Calculated properties

Within r²SCAN+DMFT at 600 K with a fixed double counting, paramagnetic, NiCo$_{3}$Fe$_{4}$ (space group No. 229) (double counting: fixed, bands: r2scan, kelvin: 600) is found to have a calculated paramagnetic-phase band gap from dynamical mean-field theory of 0.0 eV, a largest persistent on-site moment along one axis in the paramagnetic DMFT solution of 2.38 μB and a max. local √⟨m_z²⟩ (DMFT) of 2.65 μB.
CrY$_{2}$LiO$_{6}$ (space group No. 14) was studied in r²SCAN+U, where its site-averaged Cr spin moment (incl. induced contributions) equals 1 μB.
Conduction electrons in RuTiGe (space group No. 46) was studied in r²SCAN + SOC (remark: The undoped crystal's own electrons and holes change the coefficient by 10 μV/K or more up to 10²¹ per cm³ at 300 K, up to 10²¹ at 600 K and up to 10²¹ at 900 K, and the second set's often at heavier doping and lower temperature too. Those values, of which some even have their sign reversed, hang on the overlap, and on giving electrons and holes the same relaxation time. HSE06 gives these bands no gap), where its S at carrier concentration 1e+18 cm⁻³ and T = 900 K equals -9 μV K⁻¹, its S at carrier concentration 1e+19 cm⁻³ and T = 900 K equals -9 μV K⁻¹, its S at carrier concentration 1e+20 cm⁻³ and T = 900 K equals -9 μV K⁻¹ and its S at carrier concentration 1e+21 cm⁻³ and T = 900 K equals -10 μV K⁻¹.
Within r²SCAN with HSE06 band edges, a substitutional fluorine impurity at the oxygen site in V$_{2}$Zn$_{4}$O$_{9}$ (space group No. 4) (site at 0.01 0.18 0.08, multiplicity 2, Wyckoff letter a) is found to have a FWHM at 300 K of the luminescence from hole capture by a centre of charge 0 of 0.71 eV.